DFT results

Within r²SCAN+DMFT at 600 K with a fixed double counting, paramagnetic, with an assumed rate for phonons, FeCo5Ga4 [R-3m] (double counting: fixed, bands: r2scan, kelvin: 600) is found to have a DMFT-calculated specific electrical resistance at 600 K of 196 uOhm cm.